First-principles data

CrSeS in No. 187 by r²SCAN + spin-orbit coupling → Se orbital moment for magnetization along the c axis 0.003 Bohr magnetons
HfCoNiAl in No. 216 by r²SCAN + spin-orbit coupling → cobalt orbital moment m_orb for S ∥ a 0.053 Bohr magnetons, nickel orbital moment m_orb for S ∥ a 0.043 Bohr magnetons
Ir2VIn in No. 123 by r²SCAN + spin-orbit coupling → iridium orbital moment m_orb for S ∥ a 0.020 Bohr magnetons, vanadium orbital moment m_orb for S ∥ a 0.030 Bohr magnetons, Ir orbital moment for magnetization along the c axis -0.001 Bohr magnetons, V orbital moment for magnetization along the c axis 0.046 Bohr magnetons
CrMnAlC in No. 164 by r²SCAN + spin-orbit coupling → Cr orbital moment for magnetization along the c axis 0.002 Bohr magnetons, chromium orbital moment m_orb for S ∥ a 0.001 Bohr magnetons
Cu3Mn3Te8 in No. 166 by r²SCAN + spin-orbit coupling → manganese orbital moment m_orb for S ∥ a 0.044 Bohr magnetons
LiHgZn2F8 in No. 65 by r²SCAN + spin-orbit coupling → Hg orbital moment for magnetization along the c axis 0.061 Bohr magnetons, mercury orbital moment m_orb for S ∥ a 0.074 Bohr magnetons
CoRh2Ir in No. 139 by r²SCAN + spin-orbit coupling → cobalt orbital moment m_orb for S ∥ a 0.082 Bohr magnetons, rhodium orbital moment m_orb for S ∥ a 0.004 Bohr magnetons
CuMgCr4Se8 in No. 216 by r²SCAN + spin-orbit coupling → copper orbital moment m_orb for S ∥ a 0.007 Bohr magnetons, chromium orbital moment m_orb for S ∥ a -0.008 Bohr magnetons
FeRuPtGa in No. 216 by r²SCAN + spin-orbit coupling → iron orbital moment m_orb for S ∥ a 0.031 Bohr magnetons, ruthenium orbital moment m_orb for S ∥ a -0.004 Bohr magnetons, platinum orbital moment m_orb for S ∥ a 0.062 Bohr magnetons
Ti4FeRu in No. 38 by r²SCAN + spin-orbit coupling → m_orb(Ru) for M ∥ b 0.003 Bohr magnetons, Ru orbital moment for magnetization along the c axis 0.003 Bohr magnetons
Co2NiInN in No. 123 by r²SCAN + spin-orbit coupling → Ni orbital moment for magnetization along the c axis 0.006 Bohr magnetons, N orbital moment for magnetization along the c axis 0.005 Bohr magnetons, cobalt orbital moment m_orb for S ∥ a 0.036 Bohr magnetons, nickel orbital moment m_orb for S ∥ a -0.010 Bohr magnetons, nitrogen orbital moment m_orb for S ∥ a 0.002 Bohr magnetons
elpasolite Cs2KCrF6 by r²SCAN + spin-orbit coupling → chromium orbital moment m_orb for S ∥ a -0.025 Bohr magnetons
CoNiAl2 in No. 123 by r²SCAN + spin-orbit coupling → Co orbital moment for magnetization along the c axis 0.030 Bohr magnetons, Ni orbital moment for magnetization along the c axis 0.010 Bohr magnetons, cobalt orbital moment m_orb for S ∥ a 0.030 Bohr magnetons, nickel orbital moment m_orb for S ∥ a 0.005 Bohr magnetons
MnRu in No. 62 by r²SCAN + spin-orbit coupling → ruthenium orbital moment m_orb for S ∥ a -0.001 Bohr magnetons
TiFe4Pt in No. 216 by r²SCAN + spin-orbit coupling → titanium orbital moment m_orb for S ∥ a -0.050 Bohr magnetons, iron orbital moment m_orb for S ∥ a 0.061 Bohr magnetons, platinum orbital moment m_orb for S ∥ a 0.122 Bohr magnetons
VMnPd2 in No. 123 by r²SCAN + spin-orbit coupling → V orbital moment for magnetization along the c axis -0.019 Bohr magnetons, vanadium orbital moment m_orb for S ∥ a -0.014 Bohr magnetons
ZrCo4Ag in No. 216 by r²SCAN + spin-orbit coupling → zirconium orbital moment m_orb for S ∥ a -0.016 Bohr magnetons, cobalt orbital moment m_orb for S ∥ a 0.085 Bohr magnetons
Hf3MnFe2 in P4/mmm by r²SCAN + spin-orbit coupling → Mn orbital moment for magnetization along the c axis -0.037 Bohr magnetons, Fe orbital moment for magnetization along the c axis 0.015 Bohr magnetons, manganese orbital moment m_orb for S ∥ a -0.031 Bohr magnetons, iron orbital moment m_orb for S ∥ a 0.005 Bohr magnetons
TiMnIr6 in No. 123 by r²SCAN + spin-orbit coupling → manganese orbital moment m_orb for S ∥ a 0.062 Bohr magnetons
ZrNbFe4 in F-43m by r²SCAN + spin-orbit coupling → zirconium orbital moment m_orb for S ∥ a -0.011 Bohr magnetons, niobium orbital moment m_orb for S ∥ a -0.010 Bohr magnetons, iron orbital moment m_orb for S ∥ a 0.040 Bohr magnetons
SrRhRuO6 in No. 149 by r²SCAN + spin-orbit coupling → Rh orbital moment for magnetization along the c axis 0.038 Bohr magnetons, O orbital moment for magnetization along the c axis -0.002 Bohr magnetons, Rh orbital moment for magnetization along [1 −1 0] 0.066 Bohr magnetons, O orbital moment for magnetization along [1 −1 0] -0.003 Bohr magnetons
cubic inverse Heusler Mn2RhGa by r²SCAN + spin-orbit coupling → rhodium orbital moment m_orb for S ∥ a 0.004 Bohr magnetons
MnRh2Ir in No. 139 by r²SCAN + spin-orbit coupling → Ir orbital moment for magnetization along the c axis 0.097 Bohr magnetons, iridium orbital moment m_orb for S ∥ a 0.098 Bohr magnetons
Cr2CoB2 in No. 71 by r²SCAN + spin-orbit coupling → chromium orbital moment m_orb for S ∥ a -0.003 Bohr magnetons